Simulation summary

1. Sr3AgBiO6 in #167: r²SCAN bulk modulus 91 GPa
2. 2H delafossite silver aluminum oxide, positive charge carriers (holes): r²SCAN with spin–orbit coupling absolute Seebeck coefficient S(T = 300 K) at doping level N = 1e+18 cm⁻³ 827 uV/K, absolute Seebeck coefficient S(T = 300 K) at doping level N = 1e+19 cm⁻³ 629 uV/K, absolute Seebeck coefficient S(T = 300 K) at doping level N = 1e+20 cm⁻³ 430 uV/K, absolute Seebeck coefficient S(T = 300 K) at doping level N = 1e+21 cm⁻³ 230 uV/K
3. Rh3Cu5 in R-3m: HSEsol DOS within ~0.4 eV of EF 0.600 states/eV per atom
4. La2Pt8NiPd in #187: PET-OMat-S (machine-learned potential) bulk modulus 166 GPa
5. BaMo3Te3 in P63/m: r²SCAN+rVV10 closest Mo–Mo contact distance 2.64 Å, shortest Mo–Te distance 2.85 Å, shortest Ba–Te distance 3.53 Å
6. Gd5V2O12 in C2: r²SCAN+U pressure derivative of the band gap -15.0 meV/GPa, calculated volume deformation potential of the band gap aV 2.29 eV, volume scaling exponent of the magnetic moment 0.02, bulk modulus of elasticity 153 GPa
7. LiBaP in P-6m2: r²SCAN+rVV10 electric field gradient Vzz at Li 0.42 ×10²¹ V/m², asymmetry parameter of the electric field gradient at Li 0.00, unsigned quadrupole coupling constant (QCC) of Li 0.407 MHz, highest-frequency Li NQR line 0.204 MHz, electric field gradient Vzz at Ba -11.7 ×10²¹ V/m², asymmetry parameter of the electric field gradient at Ba 0.00
8. CaMn2F10 in C2: r²SCAN+U (remark: has imaginary modes) maximum imaginary frequency in the phonon spectrum (given as negative) -52 1/cm, maximum phonon wavenumber 774 1/cm, ωLO,max at Γ 774 1/cm
9. FePt2Ni2 in #12: r²SCAN mean atomic volume 13.1 Å³ per atom
10. A15 Mo3Si in Pm-3n: r²SCAN interband part of Im ε(ω) at a photon energy of 0.5 eV 84, interband part of Im ε(ω) at a photon energy of 0.75 eV 41, interband part of Im ε(ω) at a photon energy of 1 eV 32, interband part of Im ε(ω) at a photon energy of 1.25 eV 32, interband part of Im ε(ω) at a photon energy of 1.5 eV 28, interband part of Im ε(ω) at a photon energy of 2 eV 33
11. BaZnSn in P4/nmm: r²SCAN bulk modulus 34 GPa
12. Y8P3NS3 in #166: r²SCAN number of electrons in occupied 4d states per Y atom 1.9, Y 4d-band center vs. EF (occupied states) -3.04 eV, number of electrons in occupied 3p states per P atom 3.9, P 3p-band center vs. EF (occupied states) -3.26 eV, number of electrons in occupied 2p states per N atom 4.2, N 2p-band center vs. EF (occupied states) -3.65 eV
13. Y2Ti4Ga3N3 in C2/c: r²SCAN avg. Bader vol. (Y) 14.7 Å3, avg. Bader vol. (Ti) 10.1 Å3, avg. Bader vol. (Ga) 22.2 Å3, avg. Bader vol. (N) 12.5 Å3
14. C2H6AuO2PS2 in #2: r²SCAN+rVV10 shortest H–C distance 1.09 Å, shortest C–O distance 1.45 Å, shortest P–O distance 1.57 Å, shortest P–S distance 2.01 Å, shortest Au–S distance 2.30 Å
15. AgCNTe in #160: HSE06 mean atomic volume 30.2 Å³ per atom
16. ZnAu2SiTe4 in #121: HSE06 calculated band gap 0.25 eV
17. Cu5Si (pentacopper silicide) in #12: vdW-DF2 mean atomic volume 13.3 Å³ per atom
18. V3Co2Rh3 in Immm: r²SCAN (remark: metallic, and in good metals electrons carry most of the heat) bulk-to-shear modulus ratio 2.22, P-wave velocity VP 5.80 km s⁻¹, speed of sound (transverse waves) 3.08 km s⁻¹, Debye sound velocity vD 3.44 km s⁻¹, Debye temperature θD 438 K, κL,min 1.2 W/m-K
19. Ag5PTe4Br2 in #38: r²SCAN+rVV10 number of electrons in occupied 4d states per Ag atom 9.9, Ag 4d-band center vs. VBM (occupied states) -3.66 eV, number of electrons in occupied 3p states per P atom 3.3, number of electrons in occupied 5s states per Te atom 1.8, Te 5s-band center vs. VBM (occupied states) -11.14 eV, number of electrons in occupied 5p states per Te atom 4.4
20. C8H9CoNO6 in #2: r²SCAN+rVV10 number of electrons in occupied 2p states per N atom 4.0, N 2p-band center vs. VBM (occupied states) -6.52 eV, number of electrons in occupied 1s states per H atom 0.5, H 1s-band center vs. VBM (occupied states) -7.62 eV, number of electrons in occupied 3d states per Co atom 7.2, Co 3d-band center vs. VBM (occupied states) -1.73 eV
21. Sr2TmTaO6(10-1) surface in #14, top layer O, then O and O, from the bulk band edges: HSE06 (remark: 4f levels left out) CBM depth below vacuum 1.54 eV
22. Si (silicon), substitutional Te atom neighboring a substitutional Te atom (Te_Si–Te_Si): HSE06 complex binding energy (isolated defects minus complex) for p-type limit, EF = Ev -0.41 eV, complex binding energy (isolated defects minus complex) for EF = Ev + Eg/2 0.73 eV, complex binding energy (isolated defects minus complex) for n-type limit, EF = Ec 1.19 eV, complex binding energy (isolated defects minus complex) for neutral defects 1.19 eV
23. Cs3AsO4 (cesium orthoarsenate) in #62: r²SCAN max. polar LO freq. 816 1/cm
24. tetragonal TlInTe2 in I4/mcm, Tl 4f core level, reference: thallium, in space group 194: r²SCAN core-level binding energy referenced to the VBM 118.02 eV, core-level shift 0.22 eV, initial-state BE shift -0.65 eV, final-state screening contribution to the chemical shift 0.87 eV